Computed values

crystal; symmetry; case; functional; remark; result
a-Al₀.₈Sc₀.₂O₀.₉₁N₀.₃₉ on a GaN substrate; -; -; dielectric-dependent PBE0; a learned potential made the glass; calculated insulator gap 5.233 eV
InMn₈Ta₃; No. 156; -; r2SCAN meta-GGA; -; "elastic constant (C11) 233 GPa; elastic constant (C12) 28.4 GPa; elastic constant (C13) 39.3 GPa; elastic constant (C33) 260 GPa; elastic constant (C44) 87.7 GPa; elastic constant (C14) 2.8 GPa"
InNiTm; No. 189; -; r2SCAN meta-GGA; -; "electrons per atom (filled shells, In 5p) 2.4; band centre from the Fermi level (filled shells, In 5p) -2.62 eV"
AlNi₂Sr; No. 194; -; r2SCAN meta-GGA; -; "quadrupole coupling size (Ni) 14.4 MHz; highest NQR line (Ni) 7.22 MHz; field gradient Vzz (Al) 4.38 ×10²¹ V/m²; field gradient's asymmetry (Al) 0.00; quadrupole coupling size (Al) 15.5 MHz; highest NQR line (Al) 4.65 MHz"
strontium gallate; No. 4; Cl substituting for O (Cl_O), 2a (0.34, 0.49, 0.35); HSE06 hybrid DFT; -; "transition level above valence band (+1/-1) 4.16 eV; transition level below conduction band (+1/-1) 0.65 eV"
CoCrCu₂O₄; No. 164; -; r²SCAN+U; -; "elastic constant (C11) 264 GPa; elastic constant (C12) 82.2 GPa; elastic constant (C13) 134 GPa; elastic constant (C33) 542 GPa; elastic constant (C44) 35.3 GPa; elastic constant (C14) 1.2 GPa"
Al₃GaN₄; No. 215; -; r2SCAN meta-GGA; -; "vibrational free energy (50 K) 94 meV/atom; vibrational free energy (100 K) 93 meV/atom; vibrational free energy (200 K) 89 meV/atom; vibrational free energy (298 K) 81 meV/atom; vibrational free energy (600 K) 23 meV/atom; vibrational free energy (1000 K) -105 meV/atom"
Mn2Ti3N5; I4/mmm; -; r2SCAN meta-GGA; -; "largest atomic moment 3.48 μB; magnetisation 0.00 T; size of the spin polarisation at Fermi level 0.00 %; lead of parallel spins over the best other order -127 meV per magnetic atom"
AlPtSn; No. 216; -; PET-OMAD-S (machine-learned potential); -; bulk modulus 118 GPa
Ba₂O₆SbYb; No. 225; 121Sb Mössbauer spectrum; r2SCAN meta-GGA; -; "isomer shift against InSb (Sb) 8.38 mm/s; quadrupole coupling (Sb) 0.04 mm/s; field gradient Vzz (Sb) -0.087 ×10²¹ V/m²; field gradient's asymmetry (Sb) 0.00"
Al₅SiSr₅; No. 187; -; r2SCAN meta-GGA; -; "electrons per atom (filled shells, Al 3p) 2.6; band centre from the Fermi level (filled shells, Al 3p) -2.29 eV; electrons per atom (filled shells, Si 3p) 4.1; band centre from the Fermi level (filled shells, Si 3p) -1.11 eV"
Al₈Cr₄Tb; No. 139; -; r2SCAN meta-GGA; -; "mean field temperature without 4f moments 2800 K; Curie Weiss temperature without 4f moments -1570 K; magnon bandwidth 596 meV; fastest magnon speed 140 km/s"
Au₂In₃Y₃; No. 189; -; r2SCAN meta-GGA; metallic, and in good metals electrons carry most of the heat; "bulk over shear modulus 2.16; longitudinal sound speed 3.84 km/s; transverse sound speed 2.06 km/s; mean sound speed 2.30 km/s; Debye temperature 236 K; minimum lattice thermal conductivity 0.53 W/(m K)"
GdPoAt; Pmmn; -; r²SCAN+rVV10; -; "hole mass (along a) 0.26 m_e; hole mass (along b) 0.65 m_e; hole mass (along c) 38 m_e"
CaIrLa₃; No. 5; -; r2SCAN meta-GGA; -; "plasma frequency 1.51 eV; rms Fermi velocity 1.72 ×10⁵ m/s; resistivity times mean free path 41.5 ×10⁻¹⁶ Ω m²; lowest plasma frequency 1.32 eV; highest plasma frequency 1.63 eV; resistivity times mean free path along best axis 35.8 ×10⁻¹⁶ Ω m²"
In4GeSb2Te; I-42m; -; GGA-PBEsol; -; formation energy -0.08 eV per atom
Br₆RbTl₅; No. 12; -; r²SCAN+rVV10; -; bulk modulus 21 GPa
CaSiSr; No. 62; Cr substituting for Ca (Cr_Ca), under the most favorable growth conditions for the defect; r²SCAN with HSE06 band edges; -; "formation energy with Fermi level at valence band top (charge +2) 0.94 eV; formation energy with Fermi level at valence band top (charge +1) 0.98 eV; formation energy with Fermi level at valence band top (charge 0) 1.25 eV; formation energy with Fermi level at valence band top (charge -1) 1.71 eV"
As₄GeSi₂; No. 121; -; r2SCAN meta-GGA; -; formation energy -0.03 eV per atom
C₃₀H₃₂N₄O₂S₂; No. 2; -; r²SCAN+rVV10; -; volume 9.2 Å³ per atom
Au₃CaPd₂; No. 191; -; r2SCAN meta-GGA; -; "elastic constant (C11) 176 GPa; elastic constant (C12) 93.0 GPa; elastic constant (C13) 82.5 GPa; elastic constant (C33) 226 GPa; elastic constant (C44) 40.9 GPa"
Al₃La₉O₂; No. 164; -; r2SCAN meta-GGA; -; states at the Fermi level 0.66 per eV per atom
Ga₄NiYb; No. 63; -; r2SCAN meta-GGA; -; "field gradient Vzz (Ni) -1.23 ×10²¹ V/m²; field gradient's asymmetry (Ni) 0.85; quadrupole coupling size (Ni) 4.82 MHz; highest NQR line (Ni) 2.68 MHz"
PdGe0.75Si0.25; Pnma; random alloy; r2SCAN meta-GGA; -; volume 15.8 Å³ per atom